[DFT-r2SCAN] Cu2PdSiS4 (space group I-42m): volume of the conventional unit cell = 287.2 Å³, number of atoms in the cell = 16
[MACE-MPA-0 (machine-learned potential)] ScPt2Cd intermetallic (space group Fmmm): unit cell volume = 279.0 Å³, number of formula units Z = 4
[EAM (force field)] Ta5W4Al (space group P4/mmm): cell volume (10 atoms) = 170.8 Å³
[PET-MAD-S 1.6 (machine-learned potential)] CdO (cadmium oxide) (space group P63mc): conventional cell volume (8 atoms) = 129.8 Å³
[DFT-PBEsol] TaAs (space group I41md): conventional cell volume (8 atoms) = 136.2 Å³
[DFT-PBEsol] luzonite AlGa3As4: conventional cell volume = 181.9 Å³, number of formula units Z = 1, volume per atom = 22.74 Å³
[DFT-PBEsol] Fe4IrCd5 intermetallic (space group P4/mmm): unit cell volume (Z = 1) = 155.1 Å³
[DFT-HSE06] calcium ruthenium nitride CaRuN (space group P42/mmc): volume of the conventional unit cell (6 atoms) = 93.30 Å³
[DFT-r2SCAN] lithium palladium hydride LiPdH3 (space group Pm-3m): volume of the unit cell = 42.15 Å³, number of formula units Z = 1
[DFT-HSE06] scandium indium aluminum oxide ScInAl2O6 (space group P-3m1): cell volume V (10 atoms) = 106.0 Å³
[r²SCAN+rVV10] Cu2ZnSnTeSe3 (space group Cm): unit cell volume = 385.0 Å³, number of formula units Z = 2
[DFT-HSE06] TaNbW2 intermetallic (space group Fm-3m): unit cell volume = 266.5 Å³, number of atoms in the cell = 16, volume per atom = 16.66 Å³
[DFT (LDA)] SnGeS2 (space group Pmc21): unit cell volume = 169.0 Å³, number of formula units Z = 2
[rev-vdW-DF2] Sb2SeI (space group P-3m1): unit cell volume (Z = 2) = 265.0 Å³
[HSEsol] Tl24Zn7GeCl40 (space group I-4m2): unit cell volume = 3972 Å³, number of atoms in the cell = 144, volume per atom = 27.58 Å³
[DFT-r2SCAN] zinc-blende cobalt(II) oxide: cell volume (Z = 4) = 91.52 Å³
[SevenNet-0 (machine-learned potential)] BaLaFeSbO6 (space group Cm): conventional cell volume = 278.7 Å³, number of atoms in the cell = 20
[DFT-HSE06] Hf6ZnBi2 intermetallic (space group P-62m): volume of the conventional unit cell (9 atoms) = 197.6 Å³, volume per atom = 21.96 Å³
[DFT-HSE06] Mn2Ti2CSi2 (space group I4/mmm) (remark: doubtful): conventional cell volume = 195.8 Å³, number of formula units Z = 2, volume per atom = 13.99 Å³
[DFT-PBEsol] TiPdIn intermetallic (space group P-62m): conventional cell volume = 152.7 Å³, number of formula units Z = 3
[PET-OMat-S (machine-learned potential)] K3Sb (space group P63/mmc): unit cell volume = 353.7 Å³, number of formula units Z = 2
[vdW-DF3-opt1] SnGeBi2Te5 (space group R3m): unit cell volume (hexagonal axes, 27 atoms) = 874.9 Å³
[DFT-PBEsol] MgHgSe2 (space group P-4m2): volume of the unit cell = 110.0 Å³, number of formula units Z = 1, volume per atom = 27.51 Å³
[N12] NpCl3 (neptunium trichloride) (space group P63/m): cell volume (8 atoms) = 200.9 Å³, volume per atom = 25.11 Å³